Simulation summary

1. ThUGa$_{6}$ (space group Fm$\bar{3}$m): PBE unit cell volume 659.5 Å³, number of atoms in the cell 32
2. NaNbSe$_{2}$ (space group P6$_{3}$/mmc): r2SCAN+rVV10 unit cell volume (Z = 2) 161.0 Å³
3. Ca$_{2}$Mg$_{15}$Ag$_{2}$ (space group R$\bar{3}$m): r²SCAN unit cell volume (hexagonal axes) 1365 Å³, number of formula units Z 3
4. Sc$_{4}$Sb$_{2}$Se$_{9}$ (space group Cm): LDA unit cell volume 720.4 Å³, number of atoms in the cell 30